monoclinic Ca₂InAl₂Si₃O₁₂F (P2₁/m) was studied in DFT (r2SCAN), where its crystallographic density D_x equals 3.82 g/cc and its atomization energy per atom equals 6.12 eV/atom.
Measurements on BeO (P63mc) find a density of 2.9 g/cm³ (ceramic, 99.5% BeO) and a cohesive energy of 283 kcal/mol (four-coordinate structure). wurtzite BeO (P6₃mc) was studied in r²SCAN+rVV10, where its crystallographic density D_x equals 3.04 g/cc, its ΔE vs. competing phases equals -2988 meV/atom and its atomization energy per atom equals 6.39 eV/atom.